Simulation summary

AuNi₈ (space group I4/mmm) was studied in r²SCAN, where its computed band gap equals 0.00 eV.

Within r²SCAN with spin–orbit coupling, electrons in Ga2TeSe2 (space group I41md) is found to have a Seebeck coefficient at 300 K (doping 1e+18 per cm³) of -501 μV/K, a Seebeck coefficient at 300 K (doping 1e+19 per cm³) of -306 μV/K, a Seebeck coefficient at 300 K (doping 1e+20 per cm³) of -139 μV/K and a Seebeck coefficient at 300 K (doping 1e+21 per cm³) of -44 μV/K.

BaCaS2 (space group P63/mmc) was studied in r²SCAN+D3(BJ)-ATM, where its formation energy equals -2.47 eV per atom.

Within r²SCAN, Eu2Ta2O7Cl2 (space group C2/m) is found to have a magnetic moment of 0.92 μB per atom.

B3 AlSb ((110) plane strained biaxially by -0.75%) was studied in PBEsol, where its lowest optical phonon at the zone centre (negative if imaginary) equals 314.5 cm⁻¹, its mean electronic relative permittivity equals 11.91 and its long-wavelength refractive index (mean over directions) equals 3.451. In the lab, unstrained AlSb (F-43m) shows an electronic permittivity of 10.24 (300 K). In the lab, unstrained AlSb (zincblende, F-43m) shows a refractive index of 3.4 (300 K).

Within r²SCAN+rVV10 shifted to the HSE06 gap, Ca₆As₂PCl₃ (space group C2/m) is found to have a computed onset above band gap of 0.17 eV, an onset of direct absorption at 10 per μm of 2.62 eV, a direct absorption at 589 nm of 0.00 per μm and an efficiency of an ideal solar cell 0.5 μm thick by direct absorption of 15.4 %.

Within r²SCAN, K3Sc2PaS6 (space group C2/m) is found to have a states at Fermi level with spin-orbit coupling of 0.48 per eV per atom.

Within r²SCAN, Al₃AuIr₂Zr₃ (space group P-62m) is found to have a density of states within about 0.2 eV of the Fermi level of 0.273 states/eV per atom.